First-principles data

We ran DFT-r2SCAN on Ti₂BC (No. 63) and found that its clean-limit London penetration depth (r2SCAN, with any spin-orbit correction) is 60 nm, its r2SCAN superconducting coherence length in the clean limit, including any spin-orbit correction is 2250 nm, its λ⟨ω²⟩ (r2SCAN, with any SOC correction) is 1000 meV² and its Allen–Dynes logarithmic average frequency is 45.2 meV.
We ran DFT-r2SCAN on fluorite-type cobalt disilicide and found that its clean-limit London penetration depth (r2SCAN, with any spin-orbit correction) is 36 nm, its r2SCAN superconducting coherence length in the clean limit, including any spin-orbit correction is 1999 nm, its λ⟨ω²⟩ (r2SCAN, with any SOC correction) is 438 meV², its ω_log (r2SCAN, with any SOC correction) is 27.4 meV and its defect-free depairing current density jdp is 4 MA/cm².